* Ta4W (I4/m): r2SCAN unit cell volume 175.8 Å³, number of atoms in the cell 10
* Ti3MoSi4 (Pm): PET-OMat-S (machine-learned potential) unit cell volume 117.2 Å³, number of formula units Z 1
* Al4PAs2Sb (Aem2): PET-MAD-S 1.6+D3(BJ) (machine-learned potential) unit cell volume 750.5 Å³, number of atoms in the cell 32, volume per atom 23.45 Å³
* ThRuP (I41md): r2SCAN unit cell volume (12 atoms) 237.8 Å³